monoclinic Hf1 O4 W1 (P21/c) was studied in PET-OMat-S (machine-learned potential), where its cell volume equals 151.2 Å³ and its number of atoms in the cell equals 12.